At the r²SCAN level, Zr3Co4Ga2 (C2/m) shows an energy above hull of 147 meV/atom, a cohesive energy of 4.92 eV/atom, a states at Fermi level of 0.67 per eV per atom, an unenhanced Sommerfeld coefficient of 14.22 mJ/(mol K²) and a density of 7.69 g/cm³.

At the r²SCAN level, YFeB14 (yttrium iron boride) (Imma, No. 74) shows an energy above hull of 68 meV/atom, a cohesive energy of 6.15 eV/atom, a states at Fermi level of 0.09 per eV per atom, an unenhanced Sommerfeld coefficient of 3.2 mJ/(mol K²) and a density of 3.86 g/cm³.

According to r²SCAN, Y12Rh6Sn intermetallic (Im-3, No. 204) has an energy above hull of 69 meV/atom, a cohesive energy of 5.17 eV/atom, a states at Fermi level of 0.12 per eV per atom, an unenhanced Sommerfeld coefficient of 5.5 mJ/(mol K²), a density of 6.17 g/cm³ and a formation energy with spin-orbit coupling of -0.673 eV/atom.

According to r²SCAN, CaAu2InGa (P4/nmm) has an energy above hull of 59 meV/atom, a cohesive energy of 3.38 eV/atom, a states at Fermi level of 0.39 per eV per atom, an unenhanced Sommerfeld coefficient of 4.65 mJ/(mol K²), a density of 9.27 g/cm³ and a formation energy with spin-orbit coupling of -0.559 eV/atom.

According to r²SCAN, La2MgNi2 intermetallic (Cmmm, No. 65) has an energy above hull of 0.0 meV/atom, a cohesive energy of 4.03 eV/atom, a states at Fermi level of 0.77 per eV per atom, an unenhanced Sommerfeld coefficient of 9.10 mJ/(mol K²) and a density of 5.91 g/cm³.

At the r²SCAN level, Y2CuGa2Ge (yttrium copper gallium germanide) (P-6m2, No. 187) shows an energy above hull of 24 meV/atom, a cohesive energy of 4.36 eV/atom, a states at Fermi level of 0.49 per eV per atom, an unenhanced Sommerfeld coefficient of 6.90 mJ/(mol K²) and a density of 6.23 g/cm³.

According to r²SCAN, La3Pd2Sn3 intermetallic (Cmcm, No. 63) has an energy above hull of 9 meV/atom, a cohesive energy of 4.68 eV/atom, a states at Fermi level of 0.39 per eV per atom, an unenhanced Sommerfeld coefficient of 7.28 mJ/(mol K²), a density of 7.69 g/cm³ and a formation energy with spin-orbit coupling of -0.961 eV/atom.

According to r²SCAN, Mg2AuIn intermetallic (P4/mmm, No. 123) has an energy above hull of 20 meV/atom, a cohesive energy of 2.69 eV/atom, a states at Fermi level of 0.31 per eV per atom, an unenhanced Sommerfeld coefficient of 2.88 mJ/(mol K²), a density of 7.43 g/cm³ and a formation energy with spin-orbit coupling of -0.386 eV/atom.

According to r²SCAN, Tb4Co2C3 (terbium cobalt carbide) (P2/m, No. 10) has an energy above hull of 0.0 meV/atom, a states at Fermi level of 0.37 per eV per atom, an unenhanced Sommerfeld coefficient of 7.74 mJ/(mol K²), a density of 8.15 g/cm³ and a net moment without 4f moments of 0.15 μB per formula unit.

According to r²SCAN, Y6Ge2TeS3 (C2/m, No. 12) has an energy above hull of 52 meV/atom, a cohesive energy of 5.42 eV/atom, a states at Fermi level of 0.28 per eV per atom, an unenhanced Sommerfeld coefficient of 7.8 mJ/(mol K²), a density of 5.18 g/cm³ and a formation energy with spin-orbit coupling of -1.782 eV/atom.

At the r²SCAN level, RbAm2F8 (C2/m) shows an energy above hull of 0.0 meV/atom, a cohesive energy of 4.82 eV/atom, a states at Fermi level of 0.70 per eV per atom, an unenhanced Sommerfeld coefficient of 18.0 mJ/(mol K²), a density of 7.00 g/cm³ and a formation energy with spin-orbit coupling of -3.749 eV/atom.

At the r²SCAN level, LaZrAs2 (R-3m) shows an energy above hull of 31 meV/atom, a cohesive energy of 5.39 eV/atom, a states at Fermi level of 0.44 per eV per atom, an unenhanced Sommerfeld coefficient of 4.16 mJ/(mol K²) and a density of 6.48 g/cm³.